First-principles data

Ba3Gd2MoO9 in C2/c / DFT (r2SCAN) / electrons per atom (filled shells, Mo 4d): 3.4 / band centre from the valence band top (filled shells, Mo 4d): -4.14 eV / electrons per atom (filled shells, O 2p): 5.0 / band centre from the valence band top (filled shells, O 2p): -1.66 eV
HfZrO4 in Pc, Si on Hf's site next to Sr on Hf's site, an ordered alloy / hybrid DFT (HSE06) (remark: the host may rearrange around Si_Hf–Sr_Hf(0)) / binding energy (positive if they attract) (between neutral defects): 1.69 eV
Hf6ZnGa2 in P-62m / DFT (r2SCAN) / plasma frequency: 4.13 eV / rms Fermi velocity: 4.07 ×10⁵ m/s / resistivity times mean free path: 12.6 ×10⁻¹⁶ Ω m² / lowest plasma frequency: 1.71 eV / highest plasma frequency: 6.73 eV / resistivity times mean free path along best axis: 4.93 ×10⁻¹⁶ Ω m²
La3PSe6 in Cmc2_1 / r²SCAN+rVV10 / field gradient Vzz (P): -6.87 ×10²¹ V/m² / field gradient's asymmetry (P): 0.16